Simulation summary

1. Sr4P2IBr [R-3m]: r2SCAN+rVV10 conventional cell volume (hexagonal axes) 785.0 Å³, number of formula units Z 3
2. ScTi$_3$Ni$_{12}$ [Im$\bar{3}$m, #229]: r²SCAN conventional cell volume 371.5 Å³, number of formula units Z 2
3. Zr$_6$AuAg [Pm$\bar{3}$, #200]: HSE conventional cell volume (Z = 1) 168.8 Å³, volume per atom 21.10 Å³
4. ZnWSe$_4$ [P2/c, #13]: GGA-PBEsol conventional cell volume (Z = 2) 262.2 Å³
5. PbSe [Cmcm]: rev-vdW-DF2 conventional cell volume 230.2 Å³, number of formula units Z 4
6. Na$_3$W$_2$O$_7$ [I4/mmm, #139]: r2SCAN+U conventional cell volume (Z = 2) 294.5 Å³, volume per atom 12.27 Å³
7. LaNi$_2$Ga [P6$_3$/mmc, #194]: HISS conventional cell volume (Z = 2) 144.2 Å³
8. Zn2Mo3O8 [P63mc]: B3LYP conventional cell volume 293.5 Å³, number of formula units Z 2, volume per atom 11.29 Å³
9. Nb$_4$MoFeB$_2$ [I4/mcm, #140]: r²SCAN conventional cell volume 442.6 Å³, number of atoms in the cell 32, volume per atom 13.83 Å³
10. Li$_{16}$Cu$_5$Al$_{11}$ [F$\bar{4}$3m, #216]: GGA-PBEsol conventional cell volume (Z = 4) 1812 Å³
11. Bi$_2$RuFeO$_6$ [Cm, #8]: r²SCAN conventional cell volume 263.6 Å³, number of formula units Z 2
12. CdZn$_3$SnO$_6$ [R3m, #160]: SevenNet-0+D3(BJ) (machine-learned potential) conventional cell volume (hexagonal axes, Z = 3) 425.7 Å³
13. TiNi$_2$Si$_6$ [P$\bar{3}$m1, #164]: r²SCAN conventional cell volume 126.6 Å³, number of atoms in the cell 9
14. cubic perovskite barium metastannate: GGA-PBE conventional cell volume (Z = 1) 72.81 Å³
15. TaNbC [P31m, #157]: GGA-PBEsol conventional cell volume (Z = 3) 123.0 Å³, volume per atom 13.67 Å³
16. Y2NiIrGa4 [Amm2]: r²SCAN conventional cell volume 284.3 Å³, number of atoms in the cell 16